Simulation summary

DFT-PBEsol gives Mn3Cu4Ge2 [P-62m] a lowest Γ-point phonon frequency excluding acoustic modes (imaginary reported as negative) of 89.01 cm⁻¹.
DFT-HSE06 gives Na2CoCl4 [Pnma] a size of the largest magnetic moment inside any cobalt atomic sphere of 2.60 Bohr magnetons.
r2SCAN+rVV10 with HSE06 band edges gives O on Se's site in delta-GaSe [P63mc] (site 2b at 1/3 2/3 0.61, in the growth that favours it most) a formation energy at the VBM for charge state 0 of 0.98 eV and a formation energy at the VBM for charge state -1 of 2.88 eV.
r2SCAN+rVV10 gives C18H32N8O6PtS4 [P-1] an energy above hull (E_hull) of 190 meV atom⁻¹, an E_coh per atom of 4.44 eV atom⁻¹, a D_calc of 1.94 g/cm3 and a formation enthalpy with spin-orbit coupling of -0.276 eV atom⁻¹.